When Ge2La5Sb2 (space group Cmce) is calculated with r2SCAN+rVV10, the C11 is 108 GPa, the C12 is 16.2 GPa, the C13 is 19.2 GPa, the C22 is 85.3 GPa, the C23 is 19.3 GPa and the C33 is 86.3 GPa. When N3Sc2Y (space group Immm) is calculated with r²SCAN, the C44 is 149 GPa, the C55 is 136 GPa and the C66 is 155 GPa. When VO2Te (space group C2/m) is calculated with r2SCAN+U+rVV10, the C44 is 6.8 GPa, the C55 is 1.4 GPa, the C66 is 102 GPa, the C15 is -0.5 GPa, the C25 is 2.0 GPa and the C35 is -0.2 GPa. We ran r²SCAN on barium pyrovanadate (Ba2V2O7) (space group P-1) and found that its C44 is 15.2 GPa, its C55 is 26.7 GPa, its C66 is 23.2 GPa, its C14 is 7.0 GPa, its C15 is -11.8 GPa and its C16 is -3.6 GPa. We ran r2SCAN+rVV10 on RhSb2Sr (space group Cmcm) and found that its C11 is 90.5 GPa, its C12 is 48.6 GPa, its C13 is 52.8 GPa, its C22 is 118 GPa, its C23 is 66.8 GPa and its C33 is 115 GPa. We ran r2SCAN+rVV10 on C3H9N3O3 (space group P-1) and found that its C11 is 37.2 GPa, its C12 is 30.2 GPa, its C13 is 4.6 GPa, its C22 is 39.1 GPa, its C23 is 3.3 GPa and its C33 is 18.7 GPa. We ran r²SCAN on CrLaN4Y (space group P2_1/m) and found that its C44 is 41.7 GPa, its C55 is 67.9 GPa, its C66 is 11.4 GPa, its C15 is -35.6 GPa, its C25 is -6.4 GPa and its C35 is -14.1 GPa. We ran r²SCAN on AlGa2Zr2 (space group C2/m) and found that its C11 is 218 GPa, its C12 is 91.8 GPa, its C13 is 50.8 GPa, its C22 is 182 GPa, its C23 is 89.8 GPa and its C33 is 214 GPa. We ran r²SCAN on Al5Fe4Zn (space group Pmmm) and found that its C44 is 104 GPa, its C55 is 89.9 GPa and its C66 is 87.3 GPa. When monoclinic Cr3Se4 is calculated with r²SCAN, the C11 is 109 GPa, the C12 is 39.0 GPa, the C13 is 44.5 GPa, the C22 is 134 GPa, the C23 is 52.2 GPa and the C33 is 119 GPa. When Al2BNi6 (space group Fm-3m) is calculated with r²SCAN, the C11 is 292 GPa, the C12 is 161 GPa and the C44 is 65.9 GPa. When N3SZr4 (space group P6_3/mmc) is calculated with r²SCAN, the C11 is 373 GPa, the C12 is 138 GPa, the C13 is 146 GPa, the C33 is 367 GPa and the C44 is 161 GPa.